DFT results

## Ge(100) (Fd$\bar{3}$m) covered by SnF$_4$(001) (I4/mmm)
r²SCAN+rVV10 results
work of separation: 0.477 J/m²
shortest distance across: 2.03 Å
interface dipole: 1.96 eV

## LiZn(100) (Fd$\bar{3}$m) covered by HfRu(100) (Pm$\bar{3}$m)
r²SCAN+rVV10 results
work of separation: 3.23 J/m²
shortest distance across: 2.46 Å
contact potential: 0.65 eV